Computed values

amorphous Co$_{58}$P$_{25}$B$_{12}$Fe$_5$ | r2SCAN (remark: a learned potential made the glass) | vibrational entropy at 300 K 2.85 k_B per atom | zero-point energy 51.2 meV/atom
amorphous 71.3SnO$_2$-14.9In$_2$O$_3$-13.8ZnO (mol%) | r2SCAN+rVV10 (remark: a learned potential made the glass) | vibrational entropy at 300 K 2.49 k_B per atom | zero-point energy 65.7 meV/atom
amorphous As$_{35}$Ge$_{13}$Se$_{52}$ | r2SCAN+rVV10 (remark: a learned potential made the glass) | vibrational entropy at 300 K 4.86 k_B per atom | zero-point energy 27.7 meV/atom
amorphous 30.7In$_2$O$_3$-35.3HfO$_2$-24.8SnO$_2$-9.2WO$_3$ (mol%) | r2SCAN+rVV10 (remark: a learned potential made the glass) | vibrational entropy at 300 K 2.57 k_B per atom | zero-point energy 65.2 meV/atom
amorphous 85.1HfO$_2$-6.4Lu$_2$O$_3$-8.5TiO$_2$ (mol%) | r2SCAN+rVV10 (remark: a learned potential made the glass) | vibrational entropy at 300 K 2.45 k_B per atom | zero-point energy 67.3 meV/atom
amorphous Ga$_{30}$S$_{70}$ | r2SCAN+rVV10 (remark: a learned potential made the glass) | vibrational entropy at 300 K 3.67 k_B per atom | zero-point energy 41.8 meV/atom
amorphous C$_{70}$H$_{30}$ (ρ = 2.675 g/cm³) | r2SCAN+rVV10 (remark: a learned potential made the glass; the glass is under strong stress) | vibrational entropy at 300 K 0.392 k_B per atom | zero-point energy 225 meV/atom
amorphous Si$_{76}$H$_{24}$ (ρ = 2.041 g/cm³) | r2SCAN+rVV10 (remark: a learned potential made the glass) | vibrational entropy at 300 K 2.08 k_B per atom | zero-point energy 94.3 meV/atom
amorphous Ta50Ti30Nb20 oxide | r2SCAN+rVV10 (remark: a learned potential made the glass) | vibrational entropy at 300 K 2.36 k_B per atom | zero-point energy 72.4 meV/atom
amorphous 69SiO$_2$-31GeO$_2$ (mol%) | r2SCAN+rVV10 (remark: a learned potential made the glass) | vibrational entropy at 300 K 1.88 k_B per atom | zero-point energy 97.2 meV/atom
amorphous C$_{55}$Si$_{27}$N$_{11}$H$_7$ (ρ = 2.098 g/cm³) | r2SCAN+rVV10 (remark: a learned potential made the glass) | vibrational entropy at 300 K 1.191 k_B per atom | zero-point energy 134 meV/atom
amorphous Fe$_{60}$P$_{24}$B$_{10}$Ta$_6$ | r2SCAN (remark: a learned potential made the glass) | vibrational entropy at 300 K 3.14 k_B per atom | zero-point energy 46.3 meV/atom
amorphous 32.1Al$_2$O$_3$-50.7SiO$_2$-17.2Y$_2$O$_3$ (mol%) | r2SCAN+rVV10 (remark: a learned potential made the glass) | vibrational entropy at 300 K 1.84 k_B per atom | zero-point energy 89.5 meV/atom
amorphous Ta36Zr28Y20Sc16 oxide | r2SCAN+rVV10 (remark: a learned potential made the glass) | vibrational entropy at 300 K 2.36 k_B per atom | zero-point energy 68.6 meV/atom
amorphous As39Ge18Te28Se15 | r2SCAN+rVV10 (remark: a learned potential made the glass) | vibrational entropy at 300 K 5.04 k_B per atom | zero-point energy 25.3 meV/atom
amorphous Si26Ge24Te26Se24 | r2SCAN+rVV10 (remark: a learned potential made the glass) | vibrational entropy at 300 K 4.49 k_B per atom | zero-point energy 33.5 meV/atom
amorphous Al54Hf25La21 oxide | r2SCAN+rVV10 (remark: a learned potential made the glass) | vibrational entropy at 300 K 2.15 k_B per atom | zero-point energy 76.2 meV/atom
amorphous Zr$_{53}$B$_{25}$Nb$_{22}$ | r2SCAN (remark: a learned potential made the glass) | vibrational entropy at 300 K 3.62 k_B per atom | zero-point energy 43.3 meV/atom
amorphous Sb$_{38}$As$_{20}$Te$_{42}$ | r2SCAN+rVV10 (remark: a learned potential made the glass) | vibrational entropy at 300 K 5.79 k_B per atom | zero-point energy 19.0 meV/atom
amorphous Ni$_{67}$Zr$_{33}$ | r2SCAN (remark: a learned potential made the glass; some cells are partly ordered) | vibrational entropy at 300 K 4.08 k_B per atom | zero-point energy 30.9 meV/atom
amorphous Sb$_{57}$Ge$_{13}$Se$_{30}$ | r2SCAN+rVV10 (remark: a learned potential made the glass) | vibrational entropy at 300 K 5.40 k_B per atom | zero-point energy 21.6 meV/atom
amorphous 34.2B$_2$O$_3$-34.9MgO-17.4SiO$_2$-13.4CaO (mol%) | r2SCAN+rVV10 (remark: a learned potential made the glass) | vibrational entropy at 300 K 1.70 k_B per atom | zero-point energy 108 meV/atom
amorphous 89SiO$_2$-11ZrO$_2$ (mol%) | r2SCAN+rVV10 (remark: a learned potential made the glass; the cells have voids) | vibrational entropy at 300 K 1.78 k_B per atom | zero-point energy 101 meV/atom
amorphous Si64Mg36 oxynitride with 63% N | r2SCAN+rVV10 (remark: a learned potential made the glass) | vibrational entropy at 300 K 1.53 k_B per atom | zero-point energy 98.5 meV/atom
amorphous 90.5In$_2$O$_3$-9.5GeO$_2$ (mol%) | r2SCAN+rVV10 (remark: a learned potential made the glass) | vibrational entropy at 300 K 2.69 k_B per atom | zero-point energy 60.7 meV/atom
amorphous Hf60La40 oxynitride with 46% N | r2SCAN+rVV10 (remark: a learned potential made the glass) | vibrational entropy at 300 K 2.85 k_B per atom | zero-point energy 59.7 meV/atom
amorphous Si$_{37}$Te$_{40}$Se$_{23}$ | r2SCAN+rVV10 (remark: a learned potential made the glass) | vibrational entropy at 300 K 4.51 k_B per atom | zero-point energy 35.6 meV/atom
amorphous Sb$_{24}$Se$_{76}$ | r2SCAN+rVV10 (remark: a learned potential made the glass) | vibrational entropy at 300 K 5.44 k_B per atom | zero-point energy 22.5 meV/atom
amorphous Zr$_{78}$Si$_{22}$ | r2SCAN (remark: a learned potential made the glass) | vibrational entropy at 300 K 4.11 k_B per atom | zero-point energy 31.6 meV/atom
amorphous In71Ga29 oxide | r2SCAN+rVV10 (remark: a learned potential made the glass) | vibrational entropy at 300 K 2.60 k_B per atom | zero-point energy 63.1 meV/atom
amorphous Si54Al33Ca13 oxide | r2SCAN+rVV10 (remark: a learned potential made the glass; the cells have voids) | vibrational entropy at 300 K 1.80 k_B per atom | zero-point energy 95.8 meV/atom
amorphous Si$_{0.77}$B$_{0.23}$O$_{0.79}$N$_{0.73}$ | r2SCAN+rVV10 (remark: a learned potential made the glass) | vibrational entropy at 300 K 1.37 k_B per atom | zero-point energy 114 meV/atom